DFT results

[GGA-PBE] orthorhombic TaW2 (Fmmm): unit cell volume (Z = 4) = 200.7 Å³
[HSE12s] BaSrBi2O2Te3 (Cm): unit cell volume = 535.6 Å³, number of atoms in the cell = 18
[r²SCAN] orthorhombic LaYCu10 (Pmmm): unit cell volume = 180.4 Å³, number of formula units Z = 1, volume per atom = 15.03 Å³
[rev-vdW-DF2] rhombohedral Pb3GeSi6 (R3m): conventional cell volume (hexagonal axes, 30 atoms) = 809.6 Å³
[GGA-PBEsol] orthorhombic WRuAg2 (Amm2): conventional cell volume = 248.1 Å³, number of atoms in the cell = 16
[r²SCAN] AcSeCl (F-43m): unit cell volume (12 atoms) = 378.7 Å³
[PET-MAD-S 1.6 (machine-learned potential)] cubic Ag9NTe3 (Pm-3m): volume of the unit cell = 275.1 Å³, number of atoms in the cell = 13, volume per atom = 21.16 Å³
[r2SCAN+rVV10] Ba8P5H (I-4): volume of the conventional unit cell (Z = 2) = 909.2 Å³, volume per atom = 32.47 Å³
[HSE06+D3] alpha-P4S3 (Pnma): volume of the conventional unit cell = 1269 Å³, number of atoms in the cell = 56
[SevenNet-l3i5 (machine-learned potential)] cubic SnF2 (tin(II) fluoride) (Fm-3m): unit-cell volume (12 atoms) = 204.6 Å³
[r²SCAN] rhombohedral Cs2Ag3ZrF12 (R-3m): unit cell volume (hexagonal axes, 54 atoms) = 1029 Å³
[PET-MAD-S 1.6 (machine-learned potential)] HgZn4Se3Te2 (R3m): conventional cell volume (hexagonal axes, 30 atoms) = 784.9 Å³
[GGA-PBEsol] RbIBr2 (R-3m): cell volume (hexagonal axes, Z = 3) = 637.2 Å³, volume per atom = 53.10 Å³
[r2SCAN+rVV10] rhombohedral Ta2V3Mn (R-3m): volume of the unit cell (hexagonal axes) = 257.6 Å³, number of atoms in the cell = 18
[r2SCAN+rVV10] orthorhombic YTh2As2Se (Immm): unit-cell volume = 310.1 Å³, number of atoms in the cell = 12, volume per atom = 25.84 Å³
[r²SCAN] tetragonal NaLiInBi (P4/nmm): conventional cell volume = 199.6 Å³, number of formula units Z = 2
[r²SCAN] tetragonal LaPtPb2Si (I4mm): conventional cell volume = 247.6 Å³, number of formula units Z = 2
[PET-OMat (a learned potential that was trained on PBE), at its own relaxed structure and not DFT's] orthorhombic heptachromium tricarbide: unit cell volume (40 atoms) = 374.4 Å³
[PET-OMat-S (machine-learned potential)] Cu2PtNiAl2 (P4mm): conventional cell volume = 78.46 Å³, number of atoms in the cell = 6
[PET-OMat-S (machine-learned potential)] FeCo2Pt (Fm-3m): unit cell volume (Z = 4) = 201.6 Å³, volume per atom = 12.60 Å³
[MACE-MPA-0 (machine-learned potential)] hexagonal MoSn2 (P6422): cell volume = 176.8 Å³, number of formula units Z = 3
[GGA-PBEsol] tetragonal Sr2Mn2OSe2F2 (I4/mmm): volume of the conventional unit cell (18 atoms) = 309.8 Å³
[N12] tetragonal AgCuIn2Te4 (I-42m): unit cell volume (16 atoms) = 506.3 Å³
[r²SCAN] monoclinic Na4Al2Sc2Te5Se3 (Cm): unit cell volume = 831.9 Å³, number of formula units Z = 2
[GGA-PBEsol] hexagonal SrHg2 (P6/mmm): cell volume V (Z = 1) = 83.49 Å³, volume per atom = 27.83 Å³
[r2SCAN+rVV10] monoclinic Ti2Ni3As4 (Pm): unit cell volume = 260.5 Å³, number of atoms in the cell = 18
[MS-B86bl] rock-salt gallium(II) telluride (Fm-3m): unit cell volume = 199.5 Å³, number of atoms in the cell = 8, volume per atom = 24.93 Å³
[r2SCAN+D4] trigonal Ga2HfSe4 (P-3m1): volume of the unit cell (Z = 1) = 175.6 Å³, volume per atom = 25.09 Å³
[r²SCAN] tetragonal SrGaAlS4 (P4/nbm): unit cell volume = 333.2 Å³, number of atoms in the cell = 14
[r2SCAN+D4] orthorhombic CaCl2 (Pnnm): volume of the unit cell (6 atoms) = 165.7 Å³
[HSEsol] monoclinic In4HgSeTe2 (P2/m): volume of the unit cell = 216.5 Å³, number of atoms in the cell = 8
[SevenNet-l3i5+D3(BJ) (machine-learned potential)] triclinic PN2F5 (P1) (remark: doubtful: it relaxed to a cell whose proportions differ from the given one's by over 8%): cell volume = 140.8 Å³, number of formula units Z = 1